First-principles data

monoclinic ordered LaW0.5Mo0.5N3 in C2 was studied in r²SCAN, where its volume of the unit cell (40 atoms) equals 659.2 Å³.
xenotime-type ScAsO4 was studied in r²SCAN, where its cell volume (Z = 4) equals 276.7 Å³ and its volume per atom equals 11.53 Å³.
HfSSe in P2/m was studied in PBE+D3(BJ), where its unit cell volume equals 137.7 Å³ and its number of formula units Z equals 2.
monoclinic Mo2Zn3O9 in P21/m was studied in r2SCAN+U, where its cell volume V (Z = 2) equals 409.6 Å³.